r2SCAN meta-GGA gives LaMgZn₂In in I4̄m2 a unit cell volume of 224.9 Å³ and a number of atoms in the cell of 10.